First-principles data

Q: What does r2SCAN meta-GGA give for AgCrSnS3 (space group Cmcm, No. 63)?
A: The bandgap pressure coefficient αP is 3.4 meV/GPa, the theoretical slope of Eg versus the natural logarithm of volume is -0.18 eV, the theoretical logarithmic volume derivative of the minimum direct bandgap is 0.72 eV, the logarithmic derivative of the magnetic moment with respect to volume is 0.26 and the modulus of hydrostatic compression is 53.1 GPa.

Q: What does r2SCAN + spin-orbit coupling give for CaYBiSe4 (space group P2/m, No. 10)?
A: The intrinsic carrier concentration at 600 K is 3.5e+14 cm⁻³ and the intrinsic carrier concentration at 900 K is 4.9e+16 cm⁻³.